DFT results

We ran r2SCAN+U on trigonal LiPbMnCl6 (#163) and found that its 6s-projected local density of states at the Fermi level per eV per lead atom is 0.052, its 6p-projected local density of states at the Fermi level per eV per lead atom is 0.052, its 3d-projected local density of states at the Fermi level per eV per manganese atom is 1.02 and its 3p-projected local density of states at the Fermi level per eV per chlorine atom is 0.38.
When cubic LaY3S4 (#221) is calculated with r2SCAN, the atomic volume is 22.3 Å³/atom.